Ba2Ni3Pd12Ag2 [R-3m]; r²SCAN; calculated density: 9.90 g/cm^3; decomposition energy ΔEd (compound minus competing phases): 34 meV/atom; cohesive energy per atom: 4.05 eV atom⁻¹; density of states at the Fermi level: 0.69 per eV per atom
Eu4Be3Ge3F2 [R3m]; r²SCAN (remark: the magnetic order is undecided); net magnetization: 2.34 μ_B/atom
2H-TaS2 [P63/mmc]; r²SCAN+D4; calculated density: 6.80 g/cm^3; density of states at the Fermi level: 0.49 per eV per atom [lab value: density = 6.86 g/cm³ (hexagonal)]
HfGeSe [P4/nmm], face: (0 0 1); r²SCAN; average surface energy γ_avg of the Wulff particle: 0.56 J/m2; fraction of the Wulff shape covered by the predominant {hkl} family: 64 %; equilibrium crystal shape (ECS) flatness: 3.84; elongation of the equilibrium morphology: 1; sphericity of the Wulff shape: 0.69; formation energy of a 5 nm nanoparticle: -0.931 eV atom⁻¹
Be7SiN6 [Pc]; r²SCAN; electronic part of the relative permittivity (εel): 4.37; frequency of the lowest-lying optical mode: 202 cm⁻¹; highest zone-centre vibrational frequency including the LO shift: 1124 cm⁻¹; Reststrahlen band width (Re ε < 0) within 770–1250 cm⁻¹: 132 cm⁻¹
BaAlBO4 [R3c]; r²SCAN; bulk modulus K: 106 GPa
Hg2ZnS3 [P3m1]; PBEsol; wavenumber of the lowest-lying optical phonon at the Brillouin zone centre (negative if imaginary): 21.86 cm⁻¹
Mg3Zn [Cmcm]; r²SCAN; net magnetization: 0.00 μ_B/atom
AlWO4 [C2/m], gap: HSE06, wavelength: 589, thickness: 500; r²SCAN with spin-orbit coupling, by independent particles and with the shift to HSE06's gap, where absorption reaches 1 per μm; absorption onset (α = 1 μm⁻¹) with SOC: 2.40 eV
IrSbP [P21/c]; mBJ; theoretical TB-mBJ direct–fundamental bandgap difference ΔEg: 0.05 eV
CeVO3 [Pnma]; PBE; calculated density: 6.62 g/cm^3; decomposition energy ΔEd (compound minus competing phases): -1 meV/atom; cohesive energy per atom: 6.69 eV atom⁻¹; density of states at the Fermi level: 0.75 per eV per atom [lab value: density = 6.69 g/cm³ (perovskite, from unit-cell volume)]
K4Ca(CN2)3 [Im-3m]; a fit to the RPA's screening (on r²SCAN's bands); inverse screening length: 1.34 Å⁻¹
CsSb3Te2 [Cm]; r²SCAN+rVV10; ΔEf: -0.35 eV atom⁻¹
LaHgMo2O8 [P-1], window: 120 400; r²SCAN (remark: with a line 89% as strong at 324 cm⁻¹); position of the strongest Raman peak between 120 and 400 cm⁻¹: 180 cm⁻¹
TiPtSTe3 [Pm], sheet, 1 layer; PBE+D3(BJ); cleavage energy: 0.57 J/m2
Ba2MnFeO6 [R-3m]; PBE+U; calculated density: 5.98 g/cm^3
ZrPtGe [F-43m]; PBE; ΔEf: -1.00 eV atom⁻¹
TaReS2Te2 [P-6m2]; PBE+D3(BJ); calculated density: 9.523 g/cm^3; mean NN distance: 2.588 angstrom; a-axis length: 3.331 angstrom; unit cell dimension c: 12.46 angstrom; ⟨d⟩ from the Ta site to its 6 NNs: 2.474 angstrom
Y2InGe2 [P4/mbm]; r²SCAN; cell volume per atom: 22.8 A^3/atom
La3Th [I4/mmm]; PBEsol; ΔEf: 0.05 eV atom⁻¹
Ag2Ga2SeTe3 [Fmm2]; MACE-MPA-0 (machine-learned potential); wavenumber of the lowest-lying optical phonon at the Brillouin zone centre (negative if imaginary): -61.56 cm⁻¹
C14 ReBe2; r²SCAN; cell volume per atom: 9.7 A^3/atom
NaNbN2 [R-3m]; r²SCAN; calculated density: 5.02 g/cm^3; cohesive energy per atom: 5.26 eV atom⁻¹
LuIr2Si2 [P4/nmm]; r²SCAN; logarithmic average phonon frequency ω_log in r2SCAN: 10.9 meV; clean-limit London penetration depth (r2SCAN): 62 nm; clean-limit coherence length (r2SCAN): 153 nm; r2SCAN superconducting gap anisotropy on the Fermi surface: 40 %; r2SCAN product λ⟨ω²⟩ of EPC constant and mean square phonon frequency: 244 meV²